First-principles data

DFT (r2SCAN) run on half-Heusler PbPdZr, calculated at 300 K finished: median mean free path of heat-carrying phonons = 100 nm, median group speed of heat-conducting phonon modes = 2.1 km/s, median phonon lifetime (heat-carrying modes) = 34 ps
DFT (r2SCAN) run on rhombohedral CNi3, calculated at 300 K finished: median mean free path of heat-carrying phonons = 9.6 nm, median group speed of heat-conducting phonon modes = 2.4 km/s, median phonon lifetime (heat-carrying modes) = 4.2 ps